{"formula": "Sr2ZrVO6", "sg": "P-1", "xc": "HSE06", "maximum absolute site-projected moment within V spheres [μB]": 0.78}
{"formula": "La4Ni2Al5", "sg": "P2/m", "xc": "r²SCAN", "N(E_F) [per eV per atom]": 0.71}
{"formula": "ScPtCo₄", "sg": "F4̄3m", "xc": "r²SCAN+rVV10", "formation energy [eV atom⁻¹]": -0.33}
{"formula": "IrPt₆Ag₃", "sg": "P3m1", "xc": "MACE-MPA-0 (machine-learned potential)", "elastic constant C44 [GPa]": 22.03, "VRH Poisson's ratio": 0.385, "longitudinal sound velocity v_l (polycrystalline) [km s⁻¹]": 3.727, "aggregate shear-wave velocity V_S [km s⁻¹]": 1.612, "Debye temperature Θ_D from the average sound velocity [K]": 214.7}